Computed values

DFT (PBEsol) gives SnPb4Te5 (C2/m) a conventional cell volume of 659.1 Å³, a number of formula units Z of 2 and a volume per atom of 32.96 Å³.

revTPSS predicts that TiRhCuSi2 (I-4m2) has a unit cell volume (10 atoms) of 137.6 Å³ and a volume per atom of 13.76 Å³.

DFT (PBEsol) predicts that YTl2BiSe2S2 (P2/m) has a cell volume V (8 atoms) of 217.0 Å³.

MACE-MPA-0+D3(BJ) (machine-learned potential) gives SbTaO4 (I41/a) a unit cell volume of 305.6 Å³ and a number of formula units Z of 4.

r2SCAN+rVV10 gives ScCsCl3 (P63/mmc) a unit-cell volume (10 atoms) of 279.5 Å³.

r2SCAN meta-GGA predicts that Ga10PtCa2 (I4/mmm) has a cell volume of 499.2 Å³, a number of atoms in the cell of 26 and a volume per atom of 19.20 Å³.

HSE06 hybrid DFT predicts that In2Ti3Mg3 (Amm2) has a unit cell volume of 312.3 Å³, a number of formula units Z of 2 and a volume per atom of 19.52 Å³.

DFT (PBEsol) predicts that PdFe2 (Immm) has a volume of the unit cell of 76.04 Å³, a number of formula units Z of 2 and a volume per atom of 12.67 Å³.

DFT-LDA gives PbCdSeTe (R3m) a unit-cell volume (hexagonal axes) of 321.2 Å³, a number of formula units Z of 3 and a volume per atom of 26.77 Å³.

MS1 predicts that strontium titanate (SrTiO3) (Amm2) (remark: doubtful) has a cell volume V (10 atoms) of 121.5 Å³.

DFT (PBE) gives BiAu3 (Pmmn) a unit-cell volume of 172.4 Å³ and a number of atoms in the cell of 8.

DFT-LDA predicts that K2Fr2OCl2 (I4/mmm) has a volume of the conventional unit cell of 431.6 Å³ and a number of formula units Z of 2.

DFT (PBE) predicts that potassium hexachlorohafnate (K2HfCl6) (Fm-3m) has a conventional cell volume (36 atoms) of 1073 Å³.

SevenNet-l3i5+D3(BJ) (machine-learned potential) predicts that TiNaRb2OF5 (I4mm) has a volume of the conventional unit cell (20 atoms) of 311.4 Å³.

DFT (PBEsol) gives In2V3TiGe2 (P3m1) a volume of the unit cell of 138.3 Å³, a number of formula units Z of 1 and a volume per atom of 17.29 Å³.

HSE06 hybrid DFT predicts that Pt3Ti2 (C2/m) has a unit cell volume (10 atoms) of 152.5 Å³.